Computed values

PBE0 predicts that LuBi₂FeO₆ (space group #146) (remark: another spin order may be lower) has a total spin moment per formula unit of 5.0 μB.